## Si2Te3 [P-31m, trigonal]
rVV10 results
unit-cell volume (Z = 2): 292.1 Å³
volume per atom: 29.21 Å³

## Na3Mg2BiO6 [C2/m]
DFT (LDA) results
unit-cell volume (Z = 2): 268.8 Å³
volume per atom: 11.20 Å³

## GdAg12Cd11ZnGa11Te36 [Cm]
r²SCAN+rVV10 results
conventional cell volume (Z = 2): 4586 Å³
volume per atom: 31.85 Å³

## GaOSc3 [Pmmm, orthorhombic]
BEEF-vdW results
conventional cell volume (Z = 1): 85.66 Å³

## LuNaO2 [R-3m, rhombohedral]
DFT (r2SCAN) results
unit cell volume (hexagonal axes, 12 atoms): 156.6 Å³

## KNb2O6Rb [P4mm, tetragonal]
DFT (r2SCAN) results
volume of the unit cell (10 atoms): 133.6 Å³

## Bi2CdSn2 [I4/mmm, tetragonal]
PET-OMat-S (machine-learned potential) results
conventional cell volume: 309.8 Å³
number of atoms in the cell: 10

## AlNb2Ru2 [C2/m, monoclinic]
PET-OMat-S (machine-learned potential) results
conventional cell volume (10 atoms): 166.0 Å³

## AsGa2P [P3m1, trigonal]
PET-OMat-S (machine-learned potential) results
unit cell volume: 89.25 Å³
number of formula units Z: 1

## SnSeTe [P3m1]
rev-vdW-DF2 results
remark: doubtful: it relaxed to a cell whose proportions differ from the given one's by over 8%
cell volume: 87.05 Å³
number of formula units Z: 1

## Cu3CdSbS5 [Pm]
r²SCAN+rVV10 results
volume of the unit cell (20 atoms): 398.2 Å³

## HfN3NbZr [P3m1, trigonal]
MACE-MPA-0 (machine-learned potential) results
unit cell volume (6 atoms): 69.83 Å³